{"formula": "FInO3Sn", "sg": "Amm2, #38", "xc": "r2SCAN+rVV10 with independent particles and HSE06's gap, at 589 nm", "Δn at 589 nm (for hν < direct Eg)": 0.107, "sub-direct-gap refractive index n(589 nm)": 1.90}